| Formula | Space group | Case | Method | Surface formation energy [J/m2] |
|---|---|---|---|---|
| YIrZn | P-62m | (20-21) surface | DFT (r2SCAN) | 1.39 |